| Formula | Space group | System | Theory | Remark | Result |
|---|---|---|---|---|---|
| triclinic TlHP2O6 | P-1, #2 | - | r²SCAN shifted to the HSE06 gap | - | RI (long-wavelength limit) 1.65; high-frequency relative permittivity 2.72; index of refraction n for 589 nm light 1.67; long-wavelength birefringence 0.066; Δn(589 nm) 0.070; ν_d 44 |
| hexagonal GdZnGe | P63/mmc, #194 | - | r²SCAN | - | elastic shear modulus 60.4 GPa; Young's modulus 146 GPa; ν 0.21; volumetric mass density 7.94 g/cc; B 80.7 GPa; elastic anisotropy (universal index) 0.38 |
| tetragonal YFe2GeP | I4mm, #107 | -2.4% [110] uniaxial strain | PBEsol+DMFT | - | largest screened d-shell local moment in the paramagnetic phase 0.239 μB; largest instantaneous d-electron local moment 1.691 μB; quasiparticle mass renormalisation 1.317 |
| orthorhombic Sc3GaInN5 | Imm2, #44 | - | PBEsol | - | minimum optical phonon frequency ω_min at the Γ point (imaginary modes negative) 13.26 cm^-1 |
| trigonal BiMnSbO6 | P-31c, #163 | - | r²SCAN+U | - | mean Bader charge on bismuth atoms 2.13 e; mean Bader charge on manganese atoms 2.02 e; mean Bader charge on antimony atoms 3.05 e; mean Bader charge on oxygen atoms -1.20 e |
| Zr3ScAg4 | I4mm | - | PBEsol | - | minimum optical phonon frequency ω_min at the Γ point (imaginary modes negative) 66.91 cm^-1 |
| trigonal Mg2LaAs2 | P-3m1, #164 | ε_biax = +4.5% in the (0001) plane | r²SCAN | doubtful | total energy per atom referenced to zero strain 32.04 meV per atom |
| Pm-3m TbMg(100) on I-42m Cu2ZnGeSe4(001) | - | - | r²SCAN+rVV10 with HSE06 band edges | this method failed a lab check: a barrier's change between two metals on one substrate; 4f levels left out | n-type SBH 0.105 eV; p-type SBH 0.690 eV |